Calculations on hexagonal AlN3Ti4 (P6_3/mmc) with r2SCAN yield a magnetic moment per formula unit of 0.00 μB.